compound	symmetry	functional	E_f [eV atom⁻¹]
cubic Li3Ga	Pm-3m	PBE	-0.17
Ca3Ag2	R-3	r2SCAN	-0.27
monoclinic K4La7Cl25	P2_1/m	r2SCAN	-2.69
rhombohedral Ag6SbAsS6	R3	r2SCAN	-0.19